{"compound": "Sc2AlN3", "space_group": "Immm", "system": "-0.5% uniaxial strain along [001]", "method": "r2SCAN meta-GGA", "energy relative to the unstrained cell [meV/atom]": 0.407, "uniaxial stress, positive in tension [GPa]": -2.211}
{"compound": "chalcopyrite ZnGeSb2", "system": "(100) slab", "method": "r2SCAN meta-GGA", "surface energy [J/m2]": 0.63}
{"compound": "Ba2CePtO6", "space_group": "Fm-3m", "method": "r2SCAN meta-GGA", "mean phonon frequency (Ba) [cm-1]": 92, "mean phonon frequency (Ce) [cm-1]": 184, "mean phonon frequency (Pt) [cm-1]": 199, "mean phonon frequency (O) [cm-1]": 379}
{"compound": "CuAg2C3N3Se3", "space_group": "Cm", "method": "DFT-LDA", "volume [Å³/atom]": 21.7}
{"compound": "MgSeO3", "space_group": "Pnma", "system": "F on O's site, site 8d at 0.18 0.08 0.36", "method": "r²SCAN with HSE06 band edges", "transition level above valence band (+1/0) [eV]": 2.42, "transition level below conduction band (+1/0) [eV]": 3.20, "transition level above valence band (0/-1) [eV]": 3.65, "transition level below conduction band (0/-1) [eV]": 1.96}
{"compound": "La2Pd4Pt2P", "space_group": "I4/mmm", "method": "r2SCAN meta-GGA", "states at the Fermi level [per eV per atom]": 0.27}
{"compound": "ScNi", "space_group": "Cmcm", "method": "r2SCAN meta-GGA", "colour CIELAB (L*)": 79, "colour CIELAB (a*)": -1, "colour CIELAB (b*)": 5, "colour CIELAB (C*)": 5}
{"compound": "C11H11ClN2O2S", "space_group": "P-1", "method": "r²SCAN+rVV10 shifted to the HSE06 gap", "refractive index at 589 nm (at 46° from a)": 1.61, "refractive index at 589 nm (at 47° from b)": 1.93, "refractive index at 589 nm (at 42° from c)": 2.07}